Computed values

1. TaV2Co5 (#139): DFT-PBEsol unit-cell volume (16 atoms) 182.9 Å³
2. Pd3Ag2Sn (#65): DFT-r2SCAN unit-cell volume (12 atoms) 198.2 Å³
3. Ba3ZrTi2O9 (#35): rVV10 unit-cell volume (Z = 2) 420.2 Å³
4. hafnium nitride (#194): DFT-r2SCAN unit-cell volume (4 atoms) 46.03 Å³
5. CoCu2Al (#123): EAM (force field) (remark: doubtful: it relaxed to a cell whose proportions differ from the given one's by over 8%) unit-cell volume (Z = 1) 51.75 Å³
6. Zn5SeTe4 (I-4): WC unit-cell volume 550.6 Å³, number of atoms in the cell 20
7. NaCl-type hafnium carbide: r2SCAN+rVV10 unit-cell volume 99.09 Å³, number of atoms in the cell 8
8. NaHf5Ti2Si7Te7 (C2/c): DFT-r2SCAN unit-cell volume 2150 Å³, number of formula units Z 4, volume per atom 24.43 Å³
9. Rb4Al2S5 (#33): r2SCAN+rVV10 unit-cell volume 1257 Å³, number of formula units Z 4, volume per atom 28.57 Å³
10. ScAlSeS2 (#36): DFT-HSE06 unit-cell volume 497.2 Å³, number of atoms in the cell 20
11. AlB3N4 (P-6m2): PBE+D3(BJ) unit-cell volume 85.27 Å³, number of atoms in the cell 8
12. CuAl3 (#12): EAM (force field) unit-cell volume 112.4 Å³, number of formula units Z 2
13. indium(III) bromide (#12): RPBE unit-cell volume (16 atoms) 688.5 Å³
14. potassium fluoride (#225): PBE+D3(BJ) unit-cell volume 153.2 Å³, number of formula units Z 4, volume per atom 19.15 Å³
15. Mo4S3Se4Te (#156): r2SCAN+D3(BJ) unit-cell volume 240.0 Å³, number of formula units Z 1
16. Mg4GeSiO8 (F-43m): MACE-MPA-0 (machine-learned potential) unit-cell volume 568.1 Å³, number of atoms in the cell 56